DFT results

At the DFT-r2SCAN level, LiCr₇O₁₂ (Im3̄, #204) (remark: another spin order may be lower) shows a magnetic moment of 19.0 μB per formula unit.

According to r2SCAN+rVV10, K₂Cu₂PaSe₄ (C2/m, #12) has a net magnetic moment of 0.00 μB/formula unit.

At the DFT-r2SCAN level, Bi₂ZnPdO₆ (R3, #146) shows a magnetic moment of 0.00 μB per formula unit.

At the DFT-r2SCAN level, Y₁₂Co₃Ni₄ (R3, #146) shows a total magnetic moment per formula unit of 0.00 μB.

At the DFT-r2SCAN level, Li2MgF4 (P4122) shows a M_tot per f.u. of 0.00 μ_B.

According to DFT-r2SCAN, Cr2B (Fddd) has a magnetic moment per formula unit of 0.00 μB.

At the DFT (LDA) level, Mg3HfTi2Ag6 (Cmmm) shows a net magnetic moment of 0.18 μB per formula unit.

According to DFT-PBE, CrO₂Cl₂ (P2₁, #4) has a net magnetic moment of 0.00 μB/formula unit.

According to DFT-r2SCAN, Sr4ON2 (P63/mmc) has a M_tot per f.u. of 0.00 μ_B.

According to DFT-r2SCAN, HfIrAl₅ (P4/mmm, #123) has a magnetic moment of 0.00 μB/formula unit.

At the DFT-r2SCAN level, Mn3FeZnAl3 (P4mm) shows a net magnetic moment of 0.00 μB/formula unit.

According to DFT-r2SCAN, Ti4NiGaN2 (P-6m2) has a magnetic moment of 0.15 μB/formula unit.

At the r2SCAN+U+rVV10 level, CuTcO₄ (Pna2₁, #33) shows a total magnetic moment of 0.00 μB/formula unit.

According to DFT-HSE06, MgLa₂MnO₆ (R3̄, #148) (remark: other calculations of this phase find no net moment) has a magnetic moment of 3.0 μB per formula unit.

At the DFT-r2SCAN level, YMn₂H₆ (F4̄3m, #216) shows a total spin moment per formula unit of 0.00 μB.

At the DFT-r2SCAN level, TlRu₂VO₈ (C2, #5) shows a net magnetic moment of 0.00 μB/formula unit.

According to DFT-r2SCAN, Tm₂PdPtBi₂ (P4̄m2, #115) (remark: another spin order may be lower) has a total spin moment of 3.45 μB/formula unit.

According to r2SCAN+rVV10, PdTaF₆ (C2/m, #12) has a magnetic moment of 0.00 μB/formula unit.

At the DFT-r2SCAN level, ScTaN₂ (P6₃/mmc, #194) shows a magnetic moment per formula unit of 0.00 μB.

According to r2SCAN+rVV10, UBr₂F (R3m, #160) has a magnetic moment per formula unit of 3.0 μB.

At the r2SCAN+rVV10 level, VSiTe (P4/nmm, #129) shows a total magnetic moment per formula unit of 0.00 μB.

According to DFT-r2SCAN, RuIrSb₂ (P2₁/m, #11) has a net magnetic moment of 0.00 μB/formula unit.

At the r2SCAN+rVV10 level, RbSr₂NCl₂ (P3̄m1, #164) shows a total spin moment of 0.00 μB/formula unit.

At the DFT-HSE06 level, Y3NTe3 (P21/c) shows a total magnetic moment of 0.00 μB per formula unit.

At the r2SCAN+U level, Fr₂CeAgCl₆ (Fm3̄m, #225) shows a magnetic moment of 1.0 μB per formula unit.

According to r2SCAN+rVV10, Tl₄AgInTe₄ (I222, #23) has a total spin moment per formula unit of 0.00 μB.

At the DFT-r2SCAN level, TiNi2Pd3 (Cmmm) shows a magnetic moment of 0.93 μB per formula unit.

At the DFT-PBE level, Be₇B₂C₃ (R3m, #160) shows a total spin moment per formula unit of 0.00 μB.

According to DFT-PBE, La₃FeO₆ (P3m1, #156) (remark: another spin order may be lower) has a total spin moment of 5.0 μB per formula unit.

At the DFT-r2SCAN level, K2Si2O5 (I4/mcm) shows a net moment per formula unit of 0.00 μB.

According to DFT-r2SCAN, RbAl(SeO4)2 (P-3m1) has a total spin moment of 0.00 μB per formula unit.

According to r2SCAN+rVV10, NaSn₆Ge₂₄TcTe₃₂ (Cm, #8) has a total magnetic moment of 0.00 μB/formula unit.